formula, space group, method, unit-cell volume [Å³], number of formula units Z
AsIrMn, No. 62, r²SCAN, 184.9, 4